## ZnAg2SiO4 in No. 121
AM05 results
calculated lowest direct band-gap energy E_dir: 0.735 eV

## SrHOI in No. 62
HSE06 results
calculated lowest direct band-gap energy E_dir: 4.798 eV

## ZnCdMg2O4 in No. 115, at 6 GPa
GW (G0W0@r2SCAN) results
calculated lowest direct band-gap energy E_dir: 3.396 eV

## InAsS in No. 12, with the lattice vectors of InSbS
PBEsol+D3(BJ) results
calculated lowest direct band-gap energy E_dir: 0.825 eV

## Cu2K2STe in No. 38
PBE0 results
calculated lowest direct band-gap energy E_dir: 3.243 eV

## C7H3IN4 in P21, at 1.5 GPa
LDA results
calculated lowest direct band-gap energy E_dir: 2.450 eV

## InKCs2Br4 in No. 10
HSE06 results
calculated lowest direct band-gap energy E_dir: 3.972 eV

## AgK3O2 in No. 72
r2SCAN+D3(BJ) results
calculated lowest direct band-gap energy E_dir: 2.237 eV

## Sc4HgP4Te in No. 160, with the lattice vectors of HgIn4P4Te
HSE06 results
calculated lowest direct band-gap energy E_dir: 1.623 eV

## TiSn2SSe5 in P3m1
BEEF-vdW results
calculated lowest direct band-gap energy E_dir: 0.405 eV

## Rb6OTe2 in Fm-3m, on the lattice of Cs6OTe2
HSE06 results
calculated lowest direct band-gap energy E_dir: 1.825 eV

## Si2Ge3C in No. 44, applied [010]–[100] shear of +2.25%
HSE06 results
remark: doubtful
calculated lowest direct band-gap energy E_dir: 0.636 eV

## ZnAg2SiS2Se2 in No. 5
vdW-DF3-opt2 results
calculated lowest direct band-gap energy E_dir: 0.806 eV

## InLi2Cl3 in No. 71
r2SCAN+SOC results
calculated lowest direct band-gap energy E_dir: 3.386 eV

## Zn3PbTe4 in No. 160, with the lattice vectors of HgZn3Te4
r2SCAN+rVV10 results
calculated lowest direct band-gap energy E_dir: 1.080 eV